Calculations on Cu1 Mn1 Zn6 (space group No. 123) (+2% biaxial strain in the (001) plane) with DFT-PBEsol yield a DOS near E_F (about ±0.2 eV) of 0.355 states/eV per atom, a largest on-site spin moment of 2.914 Bohr magnetons and an average in-plane normal stress (+ tensile, − compressive) of -0.067 GPa.

Calculations on Sn incorporated on the Bi sublattice in ferroelectric SrBi2Nb2O9 with r2SCAN with HSE06 band edges yield an emission FWHM at 300 K for hole capture in charge state -1 of 0.63 eV.

Calculations on an Yb/CdS (0001) stack with r2SCAN with HSE06 band edges (remark: this method failed a lab check: a barrier's change between two contacts on one III–V crystal; this method failed a lab check: a barrier's change between two nitrides or other such compounds on Si or Ge) yield an n-SBH of 0.0585 eV and a p-SBH of 2.10 eV.

With r2SCAN+rVV10, we obtain for Ag2SbAsTe4 (space group P2/m) a density of electronic states at ε_F of 0.27 per eV per atom.

Calculations on Ca2Sb2O7 (space group Imma) with DFT-r2SCAN yield a calcium phonon band centre of 193 cm⁻¹, an antimony phonon band centre of 249 cm⁻¹ and an oxygen phonon band centre of 449 cm⁻¹.

With r2SCAN with HSE06 band edges, we obtain for Si incorporated on the Ga sublattice in Ga1 O6 Sr2 Ta1 (space group No. 87) (remark: further charges may be stable) a ZPL for capture of a valence-band hole (initial charge state 0) of 4.85 eV, a Franck–Condon relaxation energy on hole trapping by the 0 charge state of 0.95 eV, a mean energy of the phonons coupled to hole capture by a centre of charge 0 of 83 meV, a Huang–Rhys factor S (lower bound, hole capture, q = 0) of 11.4, a classical barrier for nonradiative hole capture in charge state 0 of 4.03 eV and an emission peak energy for radiative hole capture in charge state 0 of 3.90 eV.

With r2SCAN + spin-orbit coupling, we obtain for SbSe2 (space group C2/m) (remark: The undoped crystal's own electrons and holes change the coefficient by 10 μV/K or more up to 10¹⁹ per cm³ at 900 K, and the second set's often at heavier doping and lower temperature too. Those values hang on the gap, and on giving electrons and holes the same relaxation time. r2SCAN usually makes a gap too narrow. HSE06 gives these bands a gap of 1.14 eV) an undoped Seebeck coefficient at 600 K of -122 μV K⁻¹ and an undoped Seebeck coefficient at 900 K of -89 μV K⁻¹.

Calculations on Al4 Cu2 Ru1 (space group No. 65) with BEEF-vdW yield a DOS near E_F (about ±0.2 eV) of 0.301 states/eV per atom, a G_VRH of 74.00 GPa, a polycrystalline Young's modulus (Hill) of 185.7 GPa, a ν_H of 0.255, a longitudinal sound speed in the polycrystalline material of 6.450 km s⁻¹ and a S-wave velocity of the polycrystalline material of 3.700 km s⁻¹.

With DFT-r2SCAN, we obtain for Ag1 Mg3 Sn2 (space group No. 123) a R(450 nm) of 78 %, a R(550 nm) of 80 %, a R(633 nm) of 81 % and a R(650 nm) of 82 %.

Calculations on Hf2 Nb2 Ta1 Ti4 (space group No. 2) with DFT-r2SCAN yield a stiffness coefficient c45 of -0.3 GPa, a stiffness coefficient c46 of -10.9 GPa and a stiffness coefficient c56 of 2.9 GPa.

With DFT-HSE06, we obtain for Al1 Cr1 Ni1 O4 (space group No. 76) a highest Cr on-site moment magnitude within atom-centered spheres of 2.46 Bohr magnetons and a highest Ni on-site moment magnitude within atom-centered spheres of 1.68 Bohr magnetons.

Calculations on Ba1 O3 Sb1 (space group No. 12) with DFT-r2SCAN yield an E_hull of 69 meV atom⁻¹, an atomization energy per atom of 4.82 eV/atom, a ρ of 6.68 g cm⁻³ and an E_form (SOC) of -2.190 eV/atom.

Calculations on NOF (space group Pnma) with r2SCAN+rVV10 yield a computed band gap E_g of 3.32 eV.

Calculations on Ga1 Sn1 Zn2 (space group No. 122) with DFT-r2SCAN yield a density of electronic states at ε_F of 0.32 per eV per atom.

With PET-OMAD-S+D3(BJ) (machine-learned potential), we obtain for ZnPSeS2 (space group C2/m) a G_VRH of 27.83 GPa, a polycrystalline Young's modulus (Hill) of 68.54 GPa and a ν_H of 0.231.

With HSE06 + spin-orbit coupling, we obtain for α-GeS an undoped electrical conductivity over relaxation time at 900 K of 0.00043 ×10¹⁸ per Ω m s.